First-principles data

crystal, symmetry, theory, Néel temperature excluding 4f moments [K], TMF (4f moments excluded) [K], Weiss temperature neglecting the 4f magnetic moments [K], magnon bandwidth W [meV]
MnTb7Br12, "R-3, no. 148", r²SCAN+rVV10, 19, 26, -26, 6.8